Computed values

| Formula | Space group | Theory | L* | CIELAB a* | Yellowness (b*) | Chroma in the CIE L*a*b* colour space |
|---|---|---|---|---|---|---|
| ErAgSn | P6$_3$mc, hexagonal | r²SCAN | 80 | -1 | 8 | 8 |
| LaPdZn$_3$ | Cmcm, orthorhombic | r²SCAN | 84 | 0.00 | 6 | 6 |
| Sc$_4$NiCu$_2$Ag | R$\bar{3}$m, rhombohedral | r²SCAN | 67 | 7 | 3 | 8 |
| CaMn$_2$C$_2$ | I4/mmm, tetragonal | r²SCAN | 69 | 3 | 13 | 14 |